DFT results

LDA gives CuInSTe (I2_12_12_1) a unit cell volume (Z = 4) of 386.3 Å³. LDA gives NiBr2 (Pa-3) (remark: not the ground state; doubtful) a unit cell volume of 217.5 Å³ and a number of atoms in the cell of 12. MS2 gives Pb2MnO4 (P-42_1c) a unit cell volume of 837.8 Å³, a number of formula units Z of 8 and a volume per atom of 14.96 Å³. GGA-PBEsol gives Ba2Sr4Ni2SO7 (P-1) a unit cell volume of 281.6 Å³ and a number of formula units Z of 1. r²SCAN gives SnNb3S6 (P-6m2) a unit cell volume of 205.7 Å³ and a number of atoms in the cell of 10. SevenNet-l3i5 (machine-learned potential) predicts that B3As2Bi (P3m1) has a unit cell volume (Z = 1) of 96.48 Å³ and a volume per atom of 16.08 Å³. GGA-PBE gives Rb3Na2Br5 (I4/mmm) a unit cell volume (20 atoms) of 754.9 Å³. MACE-MPA-0 (machine-learned potential) predicts that RuNiPtTi (F-43m) has a unit cell volume (16 atoms) of 223.7 Å³.